DFT results

We ran r²SCAN on cubic MoNi2 intermetallic [No. 227] and found that its cell volume V is 286.5 Å³ and its number of atoms in the cell is 24.